DFT results

Compound  Symmetry  Functional  Remark  Result
orthorhombic Fe$_{2}$PtCo  Pmmm  WC  another spin order may be lower  total magnetic moment 7.15 μB per formula unit
chalcopyrite CuAlS2  I-42d  r²SCAN+rVV10  -  total spin moment 0.00 μB/formula unit
tetragonal TlCu$_{3}$S$_{2}$  P$\bar{4}$2m  HSE  -  total magnetic moment 0.00 μB/formula unit
rhombohedral Cs$_{4}$HgS$_{2}$  R$\bar{3}$m  r²SCAN+rVV10  -  net magnetic moment 0.00 μB per formula unit
Y5Au2Te2  Cmce  r²SCAN+rVV10  -  net magnetic moment 0.82 μB/formula unit
Ba4Zr2SnTeO12  R3  r²SCAN  -  magnetic moment per formula unit 0.00 μB
hexagonal Yb$_{2}$Ni$_{12}$P$_{7}$  P$\bar{6}$  RPBE  -  total magnetic moment per formula unit 0.00 μB
tetragonal CuIn$_{2}$AsSe$_{2}$  I$\bar{4}$m2  r²SCAN+rVV10  -  net moment 0.00 μB/formula unit
triclinic Ga$_{8}$Al$_{8}$As$_{8}$P$_{7}$N  P1  HSEsol  -  net moment per formula unit 0.00 μB
monoclinic Na$_{4}$EuSi$_{2}$Te$_{6}$  C2  GGA-PBE  -  net moment per formula unit 7.00 μB
rhombohedral NOF$_{3}$  R3m  HSE06+D3  -  magnetic moment 0.00 μB per formula unit
LiCoGe  Pnma  r²SCAN  -  magnetic moment 0.00 μB/formula unit
monoclinic IrSn$_{3}$S  C2/c  r²SCAN+rVV10  -  total magnetic moment 0.00 μB/formula unit
CoNiZr2O6  R3  DFT-LDA  another spin order may be lower  total magnetic moment 5.0 μB per formula unit
trigonal LuCu$_{4}$Se$_{2}$I$_{3}$  P3m1  HSE  -  magnetic moment 0.00 μB/formula unit
triclinic HgI$_{2}$Cl  P1  rev-vdW-DF2  -  net moment per formula unit 0.00 μB
rhombohedral Rb$_{4}$Y$_{3}$PuSe$_{8}$  R$\bar{3}$m  r²SCAN+rVV10  -  total spin moment 5.00 μB per formula unit
Tc12Fe17  I-43m  r²SCAN  -  net moment 34.54 μB/formula unit
tetragonal Fe$_{5}$PtPdNi$_{3}$  P4mm  r²SCAN  another spin order may be lower  magnetic moment per formula unit 17.37 μB
tetragonal ScFe$_{2}$CoC  P4/mmm  r²SCAN+SOC  -  magnetic moment per formula unit 5.20 μB
trigonal CoNiCu  P3m1  r²SCAN  other calculations of this phase find no net moment  net magnetic moment 2.53 μB/formula unit
rhombohedral Y$_{3}$Fe$_{8}$Ni  R$\bar{3}$m  r²SCAN  -  net moment per formula unit 18.40 μB
tetragonal La$_{2}$MnSb$_{4}$  P$\bar{4}$m2  r²SCAN  -  net magnetic moment 4.56 μB per formula unit
hexagonal Lu$_{3}$C$_{2}$Bi  P6$_{3}$/mmc  r²SCAN  -  total spin moment 0.00 μB/formula unit